First-principles data

AgGeBO₄ (space group No. 82) by DFT-r2SCAN (remark: signs depend on the cell's orientation) => r13 (electronic contribution) -0.81 pm/V, r51 (electronic contribution) -0.84 pm/V, r63 (electronic contribution) 0.30 pm/V, r41 (electronic contribution) 0.31 pm/V
thallium arsenic selenide (space group No. 160) by r2SCAN and r2SCAN+rVV10 (remark: signs depend on the cell's orientation) => r51 (electronic contribution) 2.45 pm/V, r33 (electronic contribution) 1.98 pm/V, r13 (electronic contribution) 2.14 pm/V, r22 (electronic contribution) 0.64 pm/V
yttrium silver chromium oxide (YAgCr₂O₈) (space group No. 82) by DFT-r2SCAN (remark: signs depend on the cell's orientation) => r51 (electronic contribution) 2.65 pm/V, r13 (electronic contribution) 2.44 pm/V, r63 (electronic contribution) -0.17 pm/V, r41 (electronic contribution) -0.19 pm/V
niobium oxytrifluoride (space group No. 19) by DFT-r2SCAN (remark: signs depend on the cell's orientation) => r63 (electronic contribution) 0.10 pm/V, r52 (electronic contribution) 0.12 pm/V, r41 (electronic contribution) 0.10 pm/V
lithium tantalum niobium oxide (Li₄TaNb₃O₁₂) (space group No. 146) by DFT-r2SCAN (remark: signs depend on the cell's orientation) => r33 (electronic contribution) 3.77 pm/V, r51 (electronic contribution) 0.96 pm/V, r13 (electronic contribution) 0.93 pm/V, r22 (electronic contribution) -0.07 pm/V, r11 (electronic contribution) 0.04 pm/V, r41 (electronic contribution) 0.00 pm/V
magnesium indium niobium nitride (Mg₂InNbN₄) (space group No. 31) by DFT-r2SCAN (remark: signs depend on the cell's orientation) => r51 (electronic contribution) -0.89 pm/V, r13 (electronic contribution) -0.87 pm/V, r23 (electronic contribution) -0.89 pm/V, r42 (electronic contribution) -0.76 pm/V, r33 (electronic contribution) 0.58 pm/V
chalcopyrite magnesium silicon phosphide (space group No. 122) by DFT-r2SCAN (remark: signs depend on the cell's orientation) => r63 (electronic contribution) -2.71 pm/V, r41 (electronic contribution) -2.61 pm/V
lanthanum vanadium oxide (LaV₃O₉) (space group No. 20) by DFT-r2SCAN (remark: signs depend on the cell's orientation) => r41 (electronic contribution) 0.71 pm/V, r52 (electronic contribution) 0.69 pm/V, r63 (electronic contribution) 0.62 pm/V
BaBS3 (space group P1) by r2SCAN and r2SCAN+rVV10 (remark: signs depend on the cell's orientation) => r22 (electronic contribution) 1.62 pm/V, r52 (electronic contribution) 0.45 pm/V, r42 (electronic contribution) 0.73 pm/V, r62 (electronic contribution) 0.90 pm/V, r12 (electronic contribution) -0.72 pm/V, r43 (electronic contribution) -0.47 pm/V
BiO(NO3) (space group Aem2) by r2SCAN and r2SCAN+rVV10 (remark: signs depend on the cell's orientation) => r42 (electronic contribution) 0.39 pm/V, r33 (electronic contribution) 0.37 pm/V, r23 (electronic contribution) 0.33 pm/V, r13 (electronic contribution) -0.73 pm/V, r51 (electronic contribution) -0.72 pm/V
Pb3Zr2TiO9 (space group Cm) by DFT-r2SCAN (remark: signs depend on the cell's orientation) => r11 (electronic contribution) -0.58 pm/V, r51 (electronic contribution) 0.81 pm/V, r42 (electronic contribution) 0.96 pm/V, r23 (electronic contribution) 0.93 pm/V, r33 (electronic contribution) 0.03 pm/V, r53 (electronic contribution) -0.13 pm/V
enargite-type copper thiophosphate by DFT-r2SCAN (remark: signs depend on the cell's orientation) => r33 (electronic contribution) 1.35 pm/V, r23 (electronic contribution) -0.73 pm/V, r42 (electronic contribution) -0.69 pm/V, r51 (electronic contribution) -0.08 pm/V, r13 (electronic contribution) -0.09 pm/V
indium gallium oxide (InGa₃O₆) (space group No. 8) by DFT-r2SCAN (remark: signs depend on the cell's orientation) => r31 (electronic contribution) -0.07 pm/V, r21 (electronic contribution) 0.05 pm/V, r51 (electronic contribution) 0.11 pm/V, r33 (electronic contribution) -0.13 pm/V, r13 (electronic contribution) 0.13 pm/V, r11 (electronic contribution) 0.66 pm/V
LGSe (space group No. 33) by DFT-r2SCAN (remark: signs depend on the cell's orientation) => r33 (electronic contribution) -2.75 pm/V, r23 (electronic contribution) 1.18 pm/V, r51 (electronic contribution) 1.22 pm/V, r42 (electronic contribution) 1.12 pm/V, r13 (electronic contribution) 1.22 pm/V
ScBa₂O₃F (space group No. 107) by DFT-r2SCAN (remark: signs depend on the cell's orientation) => r33 (electronic contribution) -0.52 pm/V, r51 (electronic contribution) -0.23 pm/V, r13 (electronic contribution) -0.22 pm/V
DyAl3(BO3)4 (space group R32) by DFT-r2SCAN (remark: signs depend on the cell's orientation) => r11 (electronic contribution) -0.72 pm/V, r41 (electronic contribution) 0.00 pm/V